Within HSE06, Ca2ZnO3 (calcium zinc oxide) in P21/m, #11 is found to have an average volume per atom of 12.4 A^3/atom. Ag5CrBr8 (silver chromium bromide) in Cmmm, #65 was studied in r2SCAN+U+rVV10 shifted to the HSE06 gap, where its refractive index along the a axis at 589 nm equals 2.28, its index of refraction for b-polarized light (589 nm) equals 2.28 and its n (E ∥ c, λ = 589 nm) equals 2.31. Within r2SCAN, Mg5Rh2Ag intermetallic in Pbam, #55 is found to have a PDOS(EF) of rhodium 4d orbitals per eV per atom of Rh of 0.74 and a PDOS(EF) of silver 4d orbitals per eV per atom of Ag of 0.037. N-type conduction in ordered Mg0.75Zn0.25O in Cm, #8 was studied in r2SCAN with spin–orbit coupling, where its thermoelectric power (TEP) at 600 K with doping of 1e+18 per cubic centimetre equals -443 μV K⁻¹, its thermoelectric power (TEP) at 600 K with doping of 1e+19 per cubic centimetre equals -249 μV K⁻¹ and its thermoelectric power (TEP) at 600 K with doping of 1e+20 per cubic centimetre equals -91 μV K⁻¹. a tetragonal Ba2ZnN2(001)/hexagonal MoTe2(0001) stack was studied in r2SCAN+rVV10 with HSE06 band edges, where its hole barrier from Ba2ZnN2 into MoTe2 equals 0.551 eV and its electron barrier from MoTe2 into Ba2ZnN2 equals 0.526 eV. Within r2SCAN, ScNiZn3 intermetallic in Pm-3m, #221 is found to have a Re εr at 633 nm wavelength of -11 and an imaginary part of the relative permittivity at 633 nm of 14. Within r2SCAN, Ti2GaO (titanium gallium oxide) in P63/mmc, #194 is found to have a shear modulus of elasticity of 91 GPa and a Young's modulus E of 230 GPa. MnCoRhGe (manganese cobalt rhodium germanide) in F-43m, #216 was studied in r2SCAN with spin–orbit coupling, where its manganese orbital moment m_orb for S ∥ a equals 0.016 μB, its cobalt orbital moment m_orb for S ∥ a equals 0.033 μB and its rhodium orbital moment m_orb for S ∥ a equals -0.007 μB. Sr2FeF7 in P21/c (at 300 K) was studied in r2SCAN+U, where its lattice contribution to the thermal conductivity parallel to a equals 1.7 W/m-K, its lattice thermal conductivity along the b axis equals 1.6 W/m-K and its κL,c equals 1.7 W/m-K. TeSe in Cmcm, #63 was studied in r2SCAN+rVV10, where its average volume per atom equals 26.8 A^3/atom. Within HSE06 with spin–orbit coupling, holes in the valence band of KLaS2 (potassium lanthanum sulfide) in R-3m, #166 is found to have a thermoelectric power (TEP) at 900 K with doping of 1e+18 per cubic centimetre of 846 μV K⁻¹, a thermoelectric power (TEP) at 900 K with doping of 1e+19 per cubic centimetre of 647 μV K⁻¹, a thermoelectric power (TEP) at 900 K with doping of 1e+20 per cubic centimetre of 451 μV K⁻¹ and a thermoelectric power (TEP) at 900 K with doping of 1e+21 per cubic centimetre of 264 μV K⁻¹. Ti2Si (titanium silicide) in I4/mcm, #140 was studied in PBEsol, where its average volume per atom equals 15.1 A^3/atom. Within r2SCAN with spin–orbit coupling, orthorhombic CoTe2 in Pnnm, #58 is found to have a magnetization due to electron spin of 0.17 T. W3Te2Se2S2 in P3m1, #156 was studied in r2SCAN+rVV10, where its Fermi-level DOS including spin-orbit effects equals 0.04 per eV per atom. Within r2SCAN+rVV10, MgGa2Te4 (magnesium gallium telluride) in P-42m, #111 (at 300 K) is found to have a frequency at 50% cumulative lattice thermal conductivity of 36 cm^-1 and a frequency at 90% cumulative lattice thermal conductivity of 77 cm^-1. Tl2PaBr6 (thallium protactinium bromide) in P21/c, #14 was studied in r2SCAN+rVV10, where its mean net atomic charge of Tl from Bader analysis equals 0.71 e, its mean net atomic charge of Pa from Bader analysis equals 2.30 e and its mean net atomic charge of Br from Bader analysis equals -0.62 e. Pd5AlP (palladium aluminum phosphide) in P4/mmm, #123 was studied in r2SCAN, where its shear modulus of elasticity equals 71.1 GPa, its Young's modulus E equals 189 GPa, its negative ratio of transverse to axial strain equals 0.33, its D_calc equals 9.55 g/cm³, its incompressibility K equals 185 GPa and its Ranganathan–Ostoja-Starzewski anisotropy index equals 0.54. FeCm2SbO7 in Imma was studied in r2SCAN+U, where its mh* (∥ a) equals 2.0 mₑ, its c-axis hole mass mh,c equals 2.5 mₑ and its effective mass of holes in the b direction equals 3.6 mₑ. Cu2ZnGeSe2STe in P1 was studied in PBEsol, where its E_f equals -0.30 eV atom⁻¹. Within r2SCAN+rVV10, PdBi2 in I4/mmm is found to have a shear modulus of elasticity of 16.6 GPa, a Young's modulus E of 45.7 GPa, a negative ratio of transverse to axial strain of 0.38, a D_calc of 11.8 g/cm³, an incompressibility K of 59.6 GPa and a Ranganathan–Ostoja-Starzewski anisotropy index of 0.28. As measured, it has a density of 11.87 g/cm³ (β, X-ray density). Within r2SCAN+U+rVV10, Rb3PbCr2Br9 (rubidium lead chromium bromide) in Cm, #8 is found to have an E_f of -1.38 eV atom⁻¹. RuCo4Al5 intermetallic in Cmmm, #65 was studied in r2SCAN (remark: doubtful: it includes the strain energy of another functional's geometry), where its E_f equals -0.61 eV atom⁻¹. In2SiTe in I-42d, #122 (temperature: 300) was studied in r2SCAN+rVV10, where its lattice thermal conductivity along [001] at 300 K obtained by solving the BTE with r2SCAN force constants equals 5.39 W/m-K. Within vdW-DF2, a chromium substitutional on platinum (site 2 of 2) in HfSnPt2Se8 (hafnium tin platinum selenide) in P2/m, #10 (1 in 4) (remark: doubtful: the moment doesn't fit the electron count, so bands are partly filled on this k-mesh) is found to have a computed largest Eg near the Fermi energy of 0.263 eV and a computed energy of the lowest unoccupied state relative to the highest occupied state of 0.000 eV.